Computed values

When Hg₃CrO₂F₆ (R3̄m) is calculated with r2SCAN+U+rVV10, the cell volume (hexagonal axes, Z = 3) is 497.9 Å³ and the volume per atom is 13.83 Å³. When YPtAl (Pnma) is calculated with r²SCAN, the volume of the conventional unit cell (Z = 4) is 235.2 Å³ and the volume per atom is 19.60 Å³. We ran r2SCAN+rVV10 on InAl₃P₄ (R3m) and found that its unit-cell volume (hexagonal axes, 24 atoms) is 518.9 Å³. When LiAg₃O₂ (Pn3̄m) is calculated with MACE-MPA-0 (machine-learned potential), the cell volume V (Z = 2) is 180.0 Å³. When IrPtSi₂ (P2₁/m) is calculated with PW91, the volume of the unit cell (8 atoms) is 120.8 Å³. When YZr2Co3 (P4/mmm) is calculated with MACE-MPA-0 (machine-learned potential), the volume of the conventional unit cell (Z = 1) is 103.2 Å³ and the volume per atom is 17.20 Å³. When ScIn₂AlN₄ (R3̄m) is calculated with PBEsol, the conventional cell volume (hexagonal axes) is 267.3 Å³, the number of formula units Z is 3 and the volume per atom is 11.14 Å³. When Na₄RuO₄ (I4/m) is calculated with MACE-MPA-0 (machine-learned potential), the conventional cell volume is 250.9 Å³, the number of formula units Z is 2 and the volume per atom is 13.94 Å³. We ran PBEsol on YPd₄Cu₂Cd (R3̄m) and found that its unit-cell volume (hexagonal axes, 24 atoms) is 375.6 Å³. When Ag2ZnSiS2Se2 (Fmm2) is calculated with r²SCAN, the volume of the unit cell (Z = 4) is 717.0 Å³ and the volume per atom is 22.41 Å³. When Cd₂SeTe (R3̄m) is calculated with PBEsol, the cell volume V (hexagonal axes) is 293.6 Å³ and the number of formula units Z is 3. We ran r²SCAN on Mg₂SSe (P3m1) and found that its unit cell volume is 97.31 Å³, its number of atoms in the cell is 4 and its volume per atom is 24.33 Å³.